DFT results

[PET-MAD-S 1.6 (machine-learned potential)] tetragonal Sn2CdBeP4 [No. 82]: volume of the conventional unit cell (16 atoms) = 361.7 Å³
[WC] Co2WSiGe [Cmcm]: unit-cell volume (20 atoms) = 257.0 Å³
[DFT (PBEsol)] monoclinic Ba2GeAs2 [No. 14]: cell volume V (20 atoms) = 607.3 Å³
[DFT (PBEsol)] La3Cu4Ge4 [Immm]: volume of the unit cell = 420.4 Å³, number of atoms in the cell = 22
[Stillinger-Weber (force field)] rhombohedral ordered Cd0.6Hg0.4S0.2Te0.8 [No. 160]: unit cell volume (hexagonal axes, 30 atoms) = 957.3 Å³
[DFT (r2SCAN)] Ba2CaNbSe6 [C2/m]: volume of the conventional unit cell (20 atoms) = 584.4 Å³
[GFN1-xTB (tight binding)] InP: unit cell volume = 213.3 Å³, number of formula units Z = 4
[DFT (PBEsol)] tetragonal RuMnScSi2 [No. 119]: unit cell volume = 149.4 Å³, number of atoms in the cell = 10
[PET-OMat-S (machine-learned potential)] AlB2-type MgB2 [P6/mmm]: volume of the unit cell = 28.85 Å³, number of formula units Z = 1
[DFT (r2SCAN)] orthorhombic GaCuRhCa2 [No. 44]: unit-cell volume = 205.2 Å³, number of formula units Z = 2
[DFT (PBEsol)] In2Ge2Te7 [C2/m]: unit cell volume (22 atoms) = 787.1 Å³
[DFT (r2SCAN)] triclinic ordered NaIn0.5Al0.5Se1.5S0.5 [No. 1]: unit cell volume = 217.5 Å³, number of atoms in the cell = 8
[PET-OMat-S (machine-learned potential)] hexagonal Bi2In6Ni [No. 189]: unit-cell volume (Z = 1) = 240.3 Å³
[SevenNet-0 (machine-learned potential)] kesterite-type SnCu2MgSe4: cell volume (Z = 2) = 395.8 Å³
[WC] monoclinic Y2La2GePTe2 [No. 10]: unit cell volume (8 atoms) = 227.4 Å³, volume per atom = 28.43 Å³
[SevenNet-l3i5+D3(BJ) (machine-learned potential)] tetragonal MoGaO4F [No. 129]: cell volume (Z = 2) = 187.2 Å³